Calculated properties

When scandium molybdenum silicide (ScMoSi) in Pnma is calculated with PBEsol, the Allen–Dynes logarithmic average frequency is 25.2 meV and the λ⟨ω²⟩ is 211 meV².

When hafnium gallium silicide (Hf₄GaSi) in P4/mcc is calculated with PBEsol, the Allen–Dynes logarithmic average frequency is 14.2 meV, the London magnetic penetration depth of the defect-free crystal is 66 nm, the coherence length ξ of the defect-free superconductor is 3281 nm and the λ⟨ω²⟩ is 107 meV².

When Zr₂SiN in P6₃/mmc is calculated with PBEsol, the Allen–Dynes logarithmic average frequency is 20.7 meV, the London magnetic penetration depth of the defect-free crystal is 45 nm, the coherence length ξ of the defect-free superconductor is 189 nm, the Fermi-surface variation of the superconducting energy gap Δ is 64 % and the λ⟨ω²⟩ is 522 meV².